Simulation summary

compound  symmetry  case  theory  remark  result
GeSb2Se4  R-3m, #166  negative charge carriers (e⁻)  HSE06 + spin-orbit coupling  -  highest power factor normalised by the relaxation time at 300 K with a Seebeck coefficient of magnitude no less than 100 microvolts per K 1.9 ×10¹⁰ W/(m K² s)
CaCuSF  P4/nmm  electrons  r²SCAN + spin-orbit coupling  -  highest power factor normalised by the relaxation time at 300 K 2.5 ×10¹⁰ W/(m K² s); highest power factor normalised by the relaxation time at 600 K 6.8 ×10¹⁰ W/(m K² s); highest power factor normalised by the relaxation time at 900 K 12 ×10¹⁰ W/(m K² s)
3R-MoS2  R3m  holes  HSE06 + spin-orbit coupling  -  highest power factor normalised by the relaxation time at 900 K with a Seebeck coefficient of magnitude no less than 100 microvolts per K 19 ×10¹⁰ W/(m K² s)
Y2AgF7  R-3m  holes  HSE06 + spin-orbit coupling  The holes are so heavy that they may hop rather than move in bands, which the calculation assumes  highest power factor normalised by the relaxation time at 300 K 4.1 ×10¹⁰ W/(m K² s); highest power factor normalised by the relaxation time at 600 K 8.8 ×10¹⁰ W/(m K² s); highest power factor normalised by the relaxation time at 900 K 9.8 ×10¹⁰ W/(m K² s)
SeS  P1  holes  HSE06 + spin-orbit coupling  -  highest power factor normalised by the relaxation time at 300 K 15 ×10¹⁰ W/(m K² s); highest power factor normalised by the relaxation time at 600 K 41 ×10¹⁰ W/(m K² s); highest power factor normalised by the relaxation time at 900 K 59 ×10¹⁰ W/(m K² s)
Ba5Si8O21  C2/c, #15  hole transport  r²SCAN + spin-orbit coupling  The holes are so heavy that they may hop rather than move in bands, which the calculation assumes  highest power factor normalised by the relaxation time at 300 K 0.38 ×10¹⁰ W/(m K² s); highest power factor normalised by the relaxation time at 600 K 0.60 ×10¹⁰ W/(m K² s); highest power factor normalised by the relaxation time at 900 K 0.80 ×10¹⁰ W/(m K² s)
stannite Cu2ZnSiTe4  -  negative charge carriers (e⁻)  r²SCAN + spin-orbit coupling  The undoped crystal's own electrons and holes change the coefficient by 10 μV/K or more up to 10¹⁸ per cm³ at 600 K and up to 10¹⁹ at 900 K, and the second set's often at heavier doping and lower temperature too. Those values hang on the gap, and on giving electrons and holes the same relaxation time. r2SCAN usually makes a gap too narrow. HSE06 gives these bands a gap of 0.84 eV  highest power factor normalised by the relaxation time at 600 K with a Seebeck coefficient of magnitude no less than 100 microvolts per K 13 ×10¹⁰ W/(m K² s); highest power factor normalised by the relaxation time at 900 K with a Seebeck coefficient of magnitude no less than 100 microvolts per K 27 ×10¹⁰ W/(m K² s)
GeP7  P21/c, #14  negative charge carriers (e⁻)  r²SCAN + spin-orbit coupling  The undoped crystal's own electrons and holes change the coefficient by 10 μV/K or more up to 10¹⁹ per cm³ at 900 K, and the second set's often at heavier doping and lower temperature too. Those values hang on the gap, and on giving electrons and holes the same relaxation time. r2SCAN usually makes a gap too narrow. HSE06 gives these bands a gap of 1.12 eV  highest power factor normalised by the relaxation time at 300 K 12 ×10¹⁰ W/(m K² s); highest power factor normalised by the relaxation time at 600 K 28 ×10¹⁰ W/(m K² s); highest power factor normalised by the relaxation time at 900 K 40 ×10¹⁰ W/(m K² s)
Ba3SrMg2Si4O14  Cm, #8  hole transport  r²SCAN + spin-orbit coupling  The holes are so heavy that they may hop rather than move in bands, which the calculation assumes  highest power factor normalised by the relaxation time at 300 K 9.1 ×10¹⁰ W/(m K² s); highest power factor normalised by the relaxation time at 600 K 11 ×10¹⁰ W/(m K² s); highest power factor normalised by the relaxation time at 900 K 11 ×10¹⁰ W/(m K² s)
paraelectric hexagonal YGaO3  -  negative charge carriers (e⁻)  r²SCAN + spin-orbit coupling  -  highest power factor normalised by the relaxation time at 300 K 2.5 ×10¹⁰ W/(m K² s); highest power factor normalised by the relaxation time at 600 K 7.0 ×10¹⁰ W/(m K² s); highest power factor normalised by the relaxation time at 900 K 13 ×10¹⁰ W/(m K² s)
Ca6Ge2NF  Fm-3m  electrons  r²SCAN + spin-orbit coupling  The undoped crystal's own electrons and holes change the coefficient by 10 μV/K or more up to 10¹⁸ per cm³ at 600 K and up to 10¹⁹ at 900 K, and the second set's often at heavier doping and lower temperature too. Those values hang on the gap, and on giving electrons and holes the same relaxation time. r2SCAN usually makes a gap too narrow. HSE06 gives these bands a gap of 0.66 eV  highest power factor normalised by the relaxation time at 300 K 4.8 ×10¹⁰ W/(m K² s); highest power factor normalised by the relaxation time at 600 K 13 ×10¹⁰ W/(m K² s); highest power factor normalised by the relaxation time at 900 K 23 ×10¹⁰ W/(m K² s)
BaGa4O7  Pmn21, #31  hole transport  HSE06 + spin-orbit coupling  -  highest power factor normalised by the relaxation time at 300 K 7.3 ×10¹⁰ W/(m K² s); highest power factor normalised by the relaxation time at 600 K 9.8 ×10¹⁰ W/(m K² s); highest power factor normalised by the relaxation time at 900 K 10 ×10¹⁰ W/(m K² s)
La2GaN3  C2/c, #15  negative charge carriers (e⁻)  r²SCAN + spin-orbit coupling  -  highest power factor normalised by the relaxation time at 300 K with a Seebeck coefficient of magnitude no less than 100 microvolts per K 9.7 ×10¹⁰ W/(m K² s)
ordered PtSe0.5S0.5  P-4m2, #115  negative charge carriers (e⁻)  HSE06 + spin-orbit coupling  -  highest power factor normalised by the relaxation time at 300 K 12 ×10¹⁰ W/(m K² s); highest power factor normalised by the relaxation time at 600 K 38 ×10¹⁰ W/(m K² s); highest power factor normalised by the relaxation time at 900 K 70 ×10¹⁰ W/(m K² s)
hexagonal trisodium bismuthide  P63/mmc, #194  hole transport  r²SCAN + spin-orbit coupling  The undoped crystal's own electrons and holes change the coefficient by 10 μV/K or more up to 10¹⁹ per cm³ at 300 K, up to 10²⁰ at 600 K and up to 10²⁰ at 900 K, and the second set's often at heavier doping and lower temperature too. Those values, of which some even have their sign reversed, hang on the gap, and on giving electrons and holes the same relaxation time. r2SCAN can close a real gap  highest power factor normalised by the relaxation time at 300 K 6.1 ×10¹⁰ W/(m K² s); highest power factor normalised by the relaxation time at 600 K 18 ×10¹⁰ W/(m K² s); highest power factor normalised by the relaxation time at 900 K 31 ×10¹⁰ W/(m K² s)
zirconium pyroarsenate (ZrAs2O7)  C2/c, #15  hole transport  HSE06 + spin-orbit coupling  -  highest power factor normalised by the relaxation time at 300 K 7.1 ×10¹⁰ W/(m K² s); highest power factor normalised by the relaxation time at 600 K 11 ×10¹⁰ W/(m K² s); highest power factor normalised by the relaxation time at 900 K 13 ×10¹⁰ W/(m K² s)
CuGa3P2Se2  P-4m2, #115  hole transport  r²SCAN + spin-orbit coupling  The undoped crystal's own electrons and holes change the coefficient by 10 μV/K or more up to 10¹⁹ per cm³ at 900 K, and the second set's often at heavier doping and lower temperature too. Those values hang on the gap, and on giving electrons and holes the same relaxation time. r2SCAN usually makes a gap too narrow. HSE06 gives these bands a gap of 1.53 eV  highest power factor normalised by the relaxation time at 300 K 15 ×10¹⁰ W/(m K² s); highest power factor normalised by the relaxation time at 600 K 39 ×10¹⁰ W/(m K² s); highest power factor normalised by the relaxation time at 900 K 55 ×10¹⁰ W/(m K² s)
Heusler Ru2VGa  -  hole transport  r²SCAN + spin-orbit coupling  The undoped crystal's own electrons and holes change the coefficient by 10 μV/K or more up to 10²¹ per cm³ at 300 K, up to 10²¹ at 600 K and up to 10²¹ at 900 K, and the second set's often at heavier doping and lower temperature too. Those values hang on the overlap, and on giving electrons and holes the same relaxation time. HSE06 gives these bands no gap  highest power factor normalised by the relaxation time at 300 K 0.22 ×10¹⁰ W/(m K² s); highest power factor normalised by the relaxation time at 600 K 1.0 ×10¹⁰ W/(m K² s); highest power factor normalised by the relaxation time at 900 K 2.9 ×10¹⁰ W/(m K² s)
KC3O5N4H  P-1, #2  hole transport  r²SCAN + spin-orbit coupling  The holes are so heavy that they may hop rather than move in bands, which the calculation assumes  highest power factor normalised by the relaxation time at 300 K 1.4 ×10¹⁰ W/(m K² s); highest power factor normalised by the relaxation time at 600 K 1.5 ×10¹⁰ W/(m K² s); highest power factor normalised by the relaxation time at 900 K 1.3 ×10¹⁰ W/(m K² s)
CsGa3  I-4m2, #119  negative charge carriers (e⁻)  HSE06 + spin-orbit coupling  -  highest power factor normalised by the relaxation time at 300 K 10 ×10¹⁰ W/(m K² s); highest power factor normalised by the relaxation time at 600 K 26 ×10¹⁰ W/(m K² s); highest power factor normalised by the relaxation time at 900 K 49 ×10¹⁰ W/(m K² s)
ordered Sn0.25Ge0.5Si0.25  I-42d, #122  hole transport  r²SCAN + spin-orbit coupling  The undoped crystal's own electrons and holes change the coefficient by 10 μV/K or more up to 10¹⁸ per cm³ at 600 K and up to 10¹⁹ at 900 K, and the second set's often at heavier doping and lower temperature too. Those values, of which some even have their sign reversed, hang on the gap, and on giving electrons and holes the same relaxation time. r2SCAN usually makes a gap too narrow. HSE06 gives these bands a gap of 0.92 eV  highest power factor normalised by the relaxation time at 300 K with a Seebeck coefficient of magnitude no less than 100 microvolts per K 5.9 ×10¹⁰ W/(m K² s); highest power factor normalised by the relaxation time at 600 K with a Seebeck coefficient of magnitude no less than 100 microvolts per K 25 ×10¹⁰ W/(m K² s); highest power factor normalised by the relaxation time at 900 K with a Seebeck coefficient of magnitude no less than 100 microvolts per K 55 ×10¹⁰ W/(m K² s)
Mg3Hf2TiN6  C2/m, #12  hole transport  r²SCAN + spin-orbit coupling  The undoped crystal's own electrons and holes change the coefficient by 10 μV/K or more up to 10¹⁸ per cm³ at 900 K, and the second set's often at heavier doping and lower temperature too. Those values hang on the gap, and on giving electrons and holes the same relaxation time. r2SCAN usually makes a gap too narrow. HSE06 gives these bands a gap of 1.73 eV  highest power factor normalised by the relaxation time at 300 K 16 ×10¹⁰ W/(m K² s); highest power factor normalised by the relaxation time at 600 K 45 ×10¹⁰ W/(m K² s); highest power factor normalised by the relaxation time at 900 K 73 ×10¹⁰ W/(m K² s)
ZnGa2Te4  P-42m  holes  HSE06 + spin-orbit coupling  -  highest power factor normalised by the relaxation time at 600 K with a Seebeck coefficient of magnitude no less than 100 microvolts per K 22 ×10¹⁰ W/(m K² s)
KAu(SO4)2  C2/c, #15  negative charge carriers (e⁻)  HSE06 + spin-orbit coupling  The electrons are so heavy that they may hop rather than move in bands, which the calculation assumes  highest power factor normalised by the relaxation time at 300 K 13 ×10¹⁰ W/(m K² s); highest power factor normalised by the relaxation time at 900 K 17 ×10¹⁰ W/(m K² s)
Cu6TaNbS8  P-4m2, #115  hole transport  HSE06 + spin-orbit coupling  -  highest power factor normalised by the relaxation time at 300 K 16 ×10¹⁰ W/(m K² s); highest power factor normalised by the relaxation time at 600 K 41 ×10¹⁰ W/(m K² s); highest power factor normalised by the relaxation time at 900 K 54 ×10¹⁰ W/(m K² s)
YAlS3  Pnma, #62  negative charge carriers (e⁻)  r²SCAN + spin-orbit coupling  -  highest power factor normalised by the relaxation time at 300 K with a Seebeck coefficient of magnitude no less than 100 microvolts per K 19 ×10¹⁰ W/(m K² s)
dilithium naphthalenedicarboxylate (C12H6Li2O4)  P21/c, #14  hole transport  r²SCAN + spin-orbit coupling  -  highest power factor normalised by the relaxation time at 300 K 12 ×10¹⁰ W/(m K² s); highest power factor normalised by the relaxation time at 600 K 15 ×10¹⁰ W/(m K² s); highest power factor normalised by the relaxation time at 900 K 15 ×10¹⁰ W/(m K² s)
BBN (BaBi2Nb2O9)  I4/mmm, #139  negative charge carriers (e⁻)  r²SCAN + spin-orbit coupling  -  highest power factor normalised by the relaxation time at 300 K 8.4 ×10¹⁰ W/(m K² s); highest power factor normalised by the relaxation time at 600 K 25 ×10¹⁰ W/(m K² s); highest power factor normalised by the relaxation time at 900 K 43 ×10¹⁰ W/(m K² s)
tetragonal CsAuCl3 perovskite  I4/mmm, #139  negative charge carriers (e⁻)  HSE06 + spin-orbit coupling  -  highest power factor normalised by the relaxation time at 300 K 21 ×10¹⁰ W/(m K² s); highest power factor normalised by the relaxation time at 600 K 37 ×10¹⁰ W/(m K² s); highest power factor normalised by the relaxation time at 900 K 50 ×10¹⁰ W/(m K² s)
Ag2BeSnS4  I-42m, #121  negative charge carriers (e⁻)  HSE06 + spin-orbit coupling  -  highest power factor normalised by the relaxation time at 300 K 4.7 ×10¹⁰ W/(m K² s); highest power factor normalised by the relaxation time at 600 K 14 ×10¹⁰ W/(m K² s); highest power factor normalised by the relaxation time at 900 K 27 ×10¹⁰ W/(m K² s)
La2ScSbO7  Imma  holes  HSE06 + spin-orbit coupling  -  highest power factor normalised by the relaxation time at 300 K 7.9 ×10¹⁰ W/(m K² s); highest power factor normalised by the relaxation time at 600 K 18 ×10¹⁰ W/(m K² s); highest power factor normalised by the relaxation time at 900 K 22 ×10¹⁰ W/(m K² s)
C4H8Li2O8  P-1, #2  negative charge carriers (e⁻)  HSE06 + spin-orbit coupling  -  highest power factor normalised by the relaxation time at 300 K 6.1 ×10¹⁰ W/(m K² s); highest power factor normalised by the relaxation time at 600 K 6.0 ×10¹⁰ W/(m K² s); highest power factor normalised by the relaxation time at 900 K 5.5 ×10¹⁰ W/(m K² s)